Calculated properties

Pd2ZrGa (Fm-3m) / PBE0 / unit cell volume 263.2 Å³ / number of formula units Z 4 / volume per atom 16.45 Å³
Hf2GaN (Cm, no. 8) / HSE06 hybrid DFT / unit cell volume 124.1 Å³ / number of formula units Z 2
Hf2CuGa (Fm-3m, no. 225) / DFT-LDA / conventional cell volume (Z = 4) 264.6 Å³
Ag2PSe4 (I-42m, no. 121) / r2SCAN+rVV10+SOC / unit cell volume 369.5 Å³ / number of formula units Z 2